r²SCAN predicts that Y₃Co₂Pd (P4/mmm) has a permittivity at 633 nm (ε1) of 1.9 and a permittivity at 633 nm (ε2) of 17.
r²SCAN gives Hf₂PtZn (P4/mmm) a permittivity at 633 nm (ε1) of -3.5 and a permittivity at 633 nm (ε2) of 22.
r²SCAN predicts that Y2Au2Ga3 (C2/m) has a permittivity at 633 nm (ε1) of -3.2 and a permittivity at 633 nm (ε2) of 20.
r²SCAN gives TaW₃ (Cmmm) a permittivity at 633 nm (ε1) of -3.0 and a permittivity at 633 nm (ε2) of 25.
r²SCAN+rVV10 predicts that Y₄SiAsTe₂ (P2/m) has a permittivity at 633 nm (ε1) of 7.4 and a permittivity at 633 nm (ε2) of 9.2.
r²SCAN predicts that Sc₆RuPd₅ (Cmmm) has a permittivity at 633 nm (ε1) of -3.3 and a permittivity at 633 nm (ε2) of 8.5.
r²SCAN gives YZrAg₆ (Pmm2) a permittivity at 633 nm (ε1) of -1.4 and a permittivity at 633 nm (ε2) of 16.
r²SCAN predicts that CaPd₂Sn (P6₃/mmc) has a permittivity at 633 nm (ε1) of -3.2 and a permittivity at 633 nm (ε2) of 6.2.
r²SCAN gives Sc3NbRh4 (P4/mmm) a permittivity at 633 nm (ε1) of -5.3 and a permittivity at 633 nm (ε2) of 15.
r²SCAN predicts that Ti₃Nb₁₃ (Amm2) has a permittivity at 633 nm (ε1) of -4.2 and a permittivity at 633 nm (ε2) of 15.
r²SCAN predicts that Ti₄GeC₂As (P6̄m2) has a permittivity at 633 nm (ε1) of 2.5 and a permittivity at 633 nm (ε2) of 16.
r²SCAN predicts that MgPdPtCu (F4̄3m) has a permittivity at 633 nm (ε1) of -8.6 and a permittivity at 633 nm (ε2) of 18.
r²SCAN+rVV10 gives La₂YFeBi (P4/mmm) a permittivity at 633 nm (ε1) of 3.9 and a permittivity at 633 nm (ε2) of 19.
r²SCAN gives LaRh3 (P63/mmc) a permittivity at 633 nm (ε1) of -12 and a permittivity at 633 nm (ε2) of 31.
r²SCAN+rVV10 gives Y₃Ru₂ (I4/mmm) a permittivity at 633 nm (ε1) of -1.9 and a permittivity at 633 nm (ε2) of 16.
r²SCAN gives Sc₆PTe₃S₂ (C2/m) a permittivity at 633 nm (ε1) of 3.1 and a permittivity at 633 nm (ε2) of 14.
r²SCAN+rVV10 gives BaAg₂ScSe₄ (I222) a permittivity at 633 nm (ε1) of 4.1 and a permittivity at 633 nm (ε2) of 2.1.
r²SCAN predicts that Sr₃LaAu₄ (Im3̄m) has a permittivity at 633 nm (ε1) of -9.1 and a permittivity at 633 nm (ε2) of 4.7.
r²SCAN predicts that Ca2Au9Bi (R-3m) has a permittivity at 633 nm (ε1) of -7.5 and a permittivity at 633 nm (ε2) of 19.
r²SCAN gives MnFePt₆ (P4/mmm) a permittivity at 633 nm (ε1) of -10 and a permittivity at 633 nm (ε2) of 33.
r²SCAN predicts that Zr₂BS (R3̄m) has a permittivity at 633 nm (ε1) of 8.9 and a permittivity at 633 nm (ε2) of 12.
r²SCAN predicts that Mg₅MoRh₆ (Immm) has a permittivity at 633 nm (ε1) of 1.9 and a permittivity at 633 nm (ε2) of 28.
r²SCAN predicts that MnNi₇ (Fm3̄m) has a permittivity at 633 nm (ε1) of -8.8 and a permittivity at 633 nm (ε2) of 19.
r²SCAN gives La₄AgAl (P2₁/m) a permittivity at 633 nm (ε1) of -10 and a permittivity at 633 nm (ε2) of 23.